At the r2SCAN+rVV10 level, a film of triclinic HfZrO4(001) [baddeleyite (001)] on tetragonal BiOF(001) shows a work of separation of 1.61 J/m², a shortest distance across of 2.17 Å and an interface dipole of 1.25 eV.
At the r²SCAN level, V5Si3 in I4/mcm shows a formation energy of -0.59 eV/atom. As measured, it has a formation enthalpy of -395 kJ/mol.
At the a dielectric-dependent hybrid + spin-orbit coupling level, Ag0.5K0.5NbO3/LaIn0.25Al0.75O3, (001) orientation, at the in-plane lattice constant of Ag0.5K0.5NbO3 (remark: this method failed a lab check: barrier for electrons) shows an electron barrier from the first layer into the second of 3.130 eV.
According to r2SCAN + spin-orbit coupling, CB electrons in orthorhombic B4Mg in Pnma (remark: The undoped crystal's own electrons and holes change the coefficient by 10 μV/K or more up to 10¹⁹ per cm³ at 600 K and up to 10¹⁹ at 900 K, and the second set's often at heavier doping and lower temperature too. Those values, of which some even have their sign reversed, hang on the gap, and on giving electrons and holes the same relaxation time. r2SCAN usually makes a gap too narrow. HSE06 gives these bands a gap of 0.67 eV) has a highest power factor over relaxation time (300 K) of 19 ×10¹⁰ W/(m K² s), a highest power factor over relaxation time (600 K) of 44 ×10¹⁰ W/(m K² s) and a highest power factor over relaxation time (900 K) of 68 ×10¹⁰ W/(m K² s).
According to r²SCAN, tetragonal CdSSeZn in P-4m2 (remark: without LO-TO splitting) has a highest zone-center phonon frequency of 300 cm-1.
According to r2SCAN+rVV10, a film of face-centered cubic Pb(111) on hexagonal CaIn2P2(0001) (remark: this method failed a lab check: work of separation) has a work of separation of 1.43 J/m².
At the r²SCAN level, orthorhombic AsLa7N5 in Cmcm shows an electrons per atom (filled shells, As 4p) of 3.8, a band centre from the Fermi level (filled shells, As 4p) of -2.64 eV, an electrons per atom (filled shells, N 2p) of 3.9 and a band centre from the Fermi level (filled shells, N 2p) of -2.75 eV.
According to r2SCAN with HSE06 band edges, Al on Mg's site in calcium ferrite-type MgAl2O4 in Pnma has a zero phonon line (hole capture at charge 0) of 5.83 eV, a relaxation energy (hole capture at charge 0) of 1.67 eV, a mean phonon energy (hole capture at charge 0) of 75 meV, a lower bound on the Huang Rhys factor (hole capture at charge 0) of 22.3, a classical barrier to nonradiative capture (hole capture at charge 0) of 2.59 eV and an emission peak if radiative (hole capture at charge 0) of 4.16 eV.
According to r²SCAN, rhombohedral Cu2SrZn in R-3m has a width of hyperbolic range of 0.00 eV and a mean interband ε2 from 800 to 2500 nm of 24.
According to r²SCAN, orthorhombic O2Zr in Pca21 ((010) in-plane biaxial strain of -1%) has a lowest optical phonon at the zone centre (negative if imaginary) of 123.9 cm⁻¹, a mean electronic relative permittivity of 5.051 and a long-wavelength refractive index (mean over directions) of 2.247. Experiment gives unstrained O2Zr (phase not stated) an electronic permittivity of 4.8 (refractive index squared) and a refractive index of 2.2 (at 633 nm).
At the HSE level, Al4AsBi3 in Pmm2 (on the lattice of Al4AsSb3) shows a calculated band gap of 0.72 eV.
According to r²SCAN, Ba4Sr3Zn in P4/mmm has a nearest neighbours (Ba–Zn) of 3.53 Å, a nearest neighbours (Ba–Ba) of 3.82 Å and a nearest neighbours (Sr–Sr) of 4.20 Å.